Simulation summary

Crystal, Symmetry, System, Method, Remark, Result
ordered Cd0.25Zn0.75Se, P-4m2, "zinc monovacancy (VZn), site 2f at 0.5 0.5 0.26, in the growth that favours it most", r2SCAN+rVV10 with HSE06 band edges, further charges may be stable, "formation energy (charge +2, Fermi level at VBM) 1.80 eV; formation energy (charge 0, Fermi level at VBM) 2.25 eV; formation energy (charge -1, Fermi level at VBM) 2.38 eV; formation energy (charge -2, Fermi level at VBM) 3.25 eV"
CuScOTe, P4/nmm, -, r2SCAN, -, E_f -1.9 eV per atom